Calculated properties

## strontium indium germanide SrIn4Ge2 (Cmmm)
r²SCAN results
formation energy per atom: -0.17 eV per atom

## magnesium scandium bromide MgSc2Br6 (C2/m)
r2SCAN+rVV10 results
in-plane effective electron mass m*e,∥: 1.9 m₀
m*_DOS (electrons): 8.4 m₀
Nc at 300 K: 6.1e+20 cm^-3
ΔE to next CB (same spin): 0.10 eV
hole effective mass: 3.1 m₀
in-plane hole effective mass: 3.6 m₀

## cesium bismuth molybdenum oxide Cs5BiMo4O16 (C2/c)
r2SCAN shifted to the HSE06 gap+SOC results
long-wavelength index of refraction: 1.88
clamped-ion dielectric permittivity ε(∞): 3.55
real part of the complex refractive index at 589 nm: 1.93
long-wavelength Δn: 0.014
Δn(589 nm): 0.016
νd: 28

## hafnium gallium antimonide Hf2GaSb3 (P-4m2)
PBEsol+SOC results
superconducting gap Δ: 0.059 meV
λL: 61 nm
coherence length in the superconducting state: 1400 nm
Sommerfeld constant γ including the electron-phonon factor (1 + λ): 8.1 mJ/(K² mol of formula units)
sum of the spin-up and spin-down DOS at the Fermi energy: 0.40 per eV per atom
ωp: 3.8 eV

## CdCu2PbTe3S (Cm), temperature: 300, mass of: Pb, mass: 15.0
Boltzmann equation in r2SCAN+rVV10, with Pb's mass set to 15 results
mean fractional linewidth ⟨Γ/ω⟩ at T = 300 K from the phonon BTE (r2SCAN, one element assigned a different mass): 2.33 %
relative coherence contribution to the lattice thermal conductivity at 300 K (BTE, r2SCAN, one element's mass changed): 2.13 %
four-phonon scattering fraction for heat-carrying modes at 300 K from the Boltzmann transport equation with r2SCAN and an altered atomic mass for one element: 17.6 %
κ-weighted median phonon MFP at 300 K with mass substitution on one element (Boltzmann transport, r2SCAN meta-GGA): 78.8 nm

## cesium magnesium beryllium selenide Cs2MgBe2Se4 (C2/m)
r2SCAN+rVV10 results
average volume per atom: 25.1 Å^3/atom

## (100) UAsTe surface (P4/nmm), 8.1 Å film
PBEsol+SOC results
density of electronic states g(E) within roughly 0.2 eV on either side of the Fermi level: 2.009 states/eV per atom
largest atomic spin magnetic moment: 1.741 Bohr magnetons
maximum on-site orbital magnetic moment (absolute value): 2.696 Bohr magnetons

## RaLaV2O6 (P4/nmm)
r2SCAN+U results
formation energy per atom: -3.04 eV per atom

## lanthanum bismuth aluminum oxide LaBiAl2O6 (R3), +3% biaxial strain in the (0001) plane
r2SCAN+D4 results
remark: without LO-TO splitting
maximum zone-center phonon frequency (no LO-TO splitting): 706 cm^-1

## Hg3Cd4S6Se (Cm), Ga-for-Cd substitution (Ga_Cd) (site 4 of 4), 25% Ga
r²SCAN results
theoretical largest energy gap near the Fermi level: 0.321 eV
theoretical HOMO-LUMO gap: 0.000 eV

## magnesium zinc telluride MgZn3Te4 (P-43m)
r²SCAN results
average volume per atom: 29.9 Å^3/atom

## barium tantalum vanadium oxide Ba4Ta3VO12 (Im-3m)
r2SCAN+U results
unscreened intraband plasma energy: 2.11 eV
energy of the lowest plasmon mode: 0.83 eV
width of the transparent region above the plasmon frequency: 0.57 eV
Q_LSP (−ε′/ε″) at 633 nm: 1.4
solar absorptivity of the opaque material: 73 %
luminous transmittance T_lum for a 10 nm thin film: 87 %